r2SCAN run on wurtzite-stannite Cu2HgSe4Si, Bi-on-Cu substitution (Bi_Cu), 1 in 8 (remark: doubtful: the result may have an error that comes from the set-up or the analysis) finished: ⟨d⟩ from the doped site to its 4 NNs = 2.888 Å